First-principles data

Within DFT (r2SCAN), W3Al4 (I4/mmm) is found to have an E_above_hull of 113 meV/atom, an E_coh of 5.52 eV/atom, a N(E_F) of 0.57 per eV per atom, a bare electronic specific heat coefficient γ of 9.38 mJ/(mol K²), a density ρ of 10.24 g/cm³ and an E_form (SOC) of -0.037 eV/atom.

Within DFT (r2SCAN), ordered Mg2PtGe0.5Si0.5 (No. 187) is found to have an E_above_hull of 42 meV/atom, an E_coh of 3.97 eV/atom, a N(E_F) of 0.20 per eV per atom, a bare electronic specific heat coefficient γ of 1.84 mJ/(mol K²), a density ρ of 7.09 g/cm³ and an E_form (SOC) of -0.623 eV/atom.

ZnCu6Ni (No. 123) was studied in DFT (r2SCAN), where its E_above_hull equals 37 meV/atom, its E_coh equals 3.71 eV/atom, its N(E_F) equals 0.36 per eV per atom, its bare electronic specific heat coefficient γ equals 6.72 mJ/(mol K²) and its density ρ equals 9.12 g/cm³.

Cu4ScY2Si4 (No. 71) was studied in DFT (r2SCAN), where its E_above_hull equals 34 meV/atom, its E_coh equals 4.87 eV/atom, its N(E_F) equals 0.19 per eV per atom, its bare electronic specific heat coefficient γ equals 5.1 mJ/(mol K²) and its density ρ equals 5.50 g/cm³.

Within DFT (r2SCAN), Cu4PtLa (No. 216) is found to have an E_above_hull of 112 meV/atom, an E_coh of 4.51 eV/atom, a N(E_F) of 0.60 per eV per atom, a bare electronic specific heat coefficient γ of 8.46 mJ/(mol K²), a density ρ of 10.64 g/cm³ and an E_form (SOC) of -0.300 eV/atom.

Ca2Ni2Zn15 (R-3m) was studied in DFT (r2SCAN), where its E_above_hull equals 62 meV/atom, its E_coh equals 2.07 eV/atom, its N(E_F) equals 0.30 per eV per atom, its bare electronic specific heat coefficient γ equals 13.3 mJ/(mol K²) and its density ρ equals 6.74 g/cm³.

Ga3Sr3Si (No. 12) was studied in DFT (r2SCAN), where its E_above_hull equals 104 meV/atom, its E_coh equals 3.12 eV/atom, its N(E_F) equals 0.44 per eV per atom, its bare electronic specific heat coefficient γ equals 7.28 mJ/(mol K²) and its density ρ equals 4.36 g/cm³.

Sr2Au2BiSb (P-6m2) was studied in r2SCAN+rVV10, where its E_above_hull equals 6 meV/atom, its E_coh equals 3.72 eV/atom, its N(E_F) equals 0.03 per eV per atom, its bare electronic specific heat coefficient γ equals 0.48 mJ/(mol K²), its density ρ equals 8.73 g/cm³ and its E_form (SOC) equals -0.900 eV/atom.

Within r2SCAN+rVV10, HfFrCl14 (No. 1) is found to have an E_above_hull of 81 meV/atom, a N(E_F) of 0.49 per eV per atom, a bare electronic specific heat coefficient γ of 18.4 mJ/(mol K²), a density ρ of 3.09 g/cm³ and an E_form (SOC) of -1.045 eV/atom.

Within DFT (r2SCAN), Pd4MoTa (No. 47) is found to have an E_above_hull of 92 meV/atom, an E_coh of 5.27 eV/atom, a N(E_F) of 0.59 per eV per atom, a bare electronic specific heat coefficient γ of 8.34 mJ/(mol K²), a density ρ of 12.83 g/cm³ and an E_form (SOC) of -0.266 eV/atom.

Sc8Ru2Ga (Imm2) was studied in DFT (r2SCAN), where its E_above_hull equals 28 meV/atom, its E_coh equals 4.73 eV/atom, its N(E_F) equals 0.73 per eV per atom, its bare electronic specific heat coefficient γ equals 18.9 mJ/(mol K²) and its density ρ equals 4.62 g/cm³.

Within DFT (r2SCAN), Zn2FeZr5 (No. 55) is found to have an E_above_hull of 84 meV/atom, an E_coh of 4.62 eV/atom, a N(E_F) of 0.58 per eV per atom, a bare electronic specific heat coefficient γ of 10.88 mJ/(mol K²) and a density ρ of 6.83 g/cm³.

PdNi2Ge4 (No. 166) was studied in DFT (r2SCAN), where its E_above_hull equals 46 meV/atom, its E_coh equals 4.36 eV/atom, its N(E_F) equals 0.30 per eV per atom, its bare electronic specific heat coefficient γ equals 4.90 mJ/(mol K²) and its density ρ equals 8.03 g/cm³.

Within DFT (r2SCAN), HfZr2InC (P4/mmm) is found to have an E_above_hull of 69 meV/atom, an E_coh of 6.16 eV/atom, a N(E_F) of 0.46 per eV per atom, a bare electronic specific heat coefficient γ of 5.45 mJ/(mol K²), a density ρ of 8.63 g/cm³ and an E_form (SOC) of -0.615 eV/atom.

Within DFT (r2SCAN), Ce3Ru4Sn13 (Pm-3n) is found to have an E_above_hull of 0.0 meV/atom, an E_coh of 4.40 eV/atom, a N(E_F) of 0.48 per eV per atom, a bare electronic specific heat coefficient γ of 22.6 mJ/(mol K²), a density ρ of 8.43 g/cm³ and an E_form (SOC) of -0.426 eV/atom.

OsMn2BiO8 (No. 65) was studied in r2SCAN+U, where its E_above_hull equals 94 meV/atom, its N(E_F) equals 0.20 per eV per atom, its bare electronic specific heat coefficient γ equals 5.5 mJ/(mol K²), its density ρ equals 7.70 g/cm³ and its E_form (SOC) equals -1.472 eV/atom.

CoCu2Te3 (No. 12) was studied in DFT (r2SCAN), where its E_above_hull equals 99 meV/atom, its E_coh equals 3.26 eV/atom, its N(E_F) equals 0.38 per eV per atom, its bare electronic specific heat coefficient γ equals 5.34 mJ/(mol K²), its density ρ equals 7.15 g/cm³ and its E_form (SOC) equals -0.032 eV/atom.

Cu2AuSbSe4 (I-42m) was studied in DFT (r2SCAN), where its E_above_hull equals 69 meV/atom, its E_coh equals 3.13 eV/atom, its N(E_F) equals 0.17 per eV per atom, its bare electronic specific heat coefficient γ equals 3.12 mJ/(mol K²), its density ρ equals 6.60 g/cm³ and its E_form (SOC) equals -0.139 eV/atom.

Within DFT (r2SCAN), Pd3Mg2 (No. 123) is found to have an E_above_hull of 57 meV/atom, an E_coh of 3.74 eV/atom, a N(E_F) of 0.34 per eV per atom, a bare electronic specific heat coefficient γ of 4.05 mJ/(mol K²) and a density ρ of 7.87 g/cm³.

Within DFT (r2SCAN), Al12IrY4 (No. 229) is found to have an E_above_hull of 32 meV/atom, an E_coh of 4.51 eV/atom, a N(E_F) of 0.27 per eV per atom, a bare electronic specific heat coefficient γ of 10.7 mJ/(mol K²), a density ρ of 4.54 g/cm³ and an E_form (SOC) of -0.584 eV/atom.

Ca3Ba2Si4 (No. 12) was studied in DFT (r2SCAN), where its E_above_hull equals 105 meV/atom, its E_coh equals 3.68 eV/atom, its N(E_F) equals 0.31 per eV per atom, its bare electronic specific heat coefficient γ equals 6.66 mJ/(mol K²) and its density ρ equals 3.16 g/cm³.

Ti4ZnGeN2 (P-6m2) was studied in DFT (r2SCAN), where its E_above_hull equals 65 meV/atom, its E_coh equals 5.43 eV/atom, its N(E_F) equals 0.50 per eV per atom, its bare electronic specific heat coefficient γ equals 9.52 mJ/(mol K²) and its density ρ equals 5.76 g/cm³.

Pd5V4 (No. 139) was studied in DFT (r2SCAN), where its E_above_hull equals 42 meV/atom, its E_coh equals 4.59 eV/atom, its N(E_F) equals 0.64 per eV per atom, its bare electronic specific heat coefficient γ equals 13.50 mJ/(mol K²) and its density ρ equals 9.40 g/cm³.

Ca2PtAuN (P4/mmm) was studied in DFT (r2SCAN), where its E_above_hull equals 56 meV/atom, its E_coh equals 4.45 eV/atom, its N(E_F) equals 0.40 per eV per atom, its bare electronic specific heat coefficient γ equals 4.65 mJ/(mol K²), its density ρ equals 8.40 g/cm³ and its E_form (SOC) equals -0.825 eV/atom.

GaZn2Ag5Mg (No. 36) was studied in DFT (r2SCAN), where its E_above_hull equals 59 meV/atom, its E_coh equals 2.45 eV/atom, its N(E_F) equals 0.29 per eV per atom, its bare electronic specific heat coefficient γ equals 6.21 mJ/(mol K²) and its density ρ equals 8.33 g/cm³.

Within r2SCAN+rVV10, SnMnCuTe3 (No. 11) is found to have an E_above_hull of 53 meV/atom, an E_coh of 3.36 eV/atom, a N(E_F) of 0.31 per eV per atom, a bare electronic specific heat coefficient γ of 4.38 mJ/(mol K²), a density ρ of 6.45 g/cm³ and an E_form (SOC) of -0.261 eV/atom.

SnNiSe4 (No. 12) was studied in r2SCAN+rVV10, where its E_above_hull equals 62 meV/atom, its E_coh equals 3.53 eV/atom, its N(E_F) equals 0.10 per eV per atom, its bare electronic specific heat coefficient γ equals 1.44 mJ/(mol K²), its density ρ equals 6.20 g/cm³ and its E_form (SOC) equals -0.331 eV/atom.

Within DFT (r2SCAN), Sn3Pd12Ta (No. 123) is found to have an E_above_hull of 0.0 meV/atom, an E_coh of 4.69 eV/atom, a N(E_F) of 0.16 per eV per atom, a bare electronic specific heat coefficient γ of 5.9 mJ/(mol K²), a density ρ of 11.91 g/cm³ and an E_form (SOC) of -0.498 eV/atom.

orthorhombic AlPdDy was studied in DFT (r2SCAN), where its E_above_hull equals 0.0 meV/atom, its N(E_F) equals 0.42 per eV per atom, its bare electronic specific heat coefficient γ equals 2.94 mJ/(mol K²) and its density ρ equals 8.35 g/cm³.

Sc5TiPt6 (Immm) was studied in DFT (r2SCAN), where its E_above_hull equals 50 meV/atom, its E_coh equals 6.13 eV/atom, its N(E_F) equals 0.70 per eV per atom, its bare electronic specific heat coefficient γ equals 19.8 mJ/(mol K²), its density ρ equals 11.42 g/cm³ and its E_form (SOC) equals -1.201 eV/atom.

Within DFT (r2SCAN), Ni5Ca2B4 (No. 12) is found to have an E_above_hull of 37 meV/atom, an E_coh of 5.10 eV/atom, a N(E_F) of 0.39 per eV per atom, a bare electronic specific heat coefficient γ of 10.2 mJ/(mol K²) and a density ρ of 5.28 g/cm³.

Al4IrGd2Ge2 (No. 139) was studied in DFT (r2SCAN), where its E_above_hull equals 0.0 meV/atom, its E_coh equals 4.99 eV/atom, its N(E_F) equals 0.22 per eV per atom, its bare electronic specific heat coefficient γ equals 4.59 mJ/(mol K²), its density ρ equals 7.21 g/cm³ and its E_form (SOC) equals -0.842 eV/atom.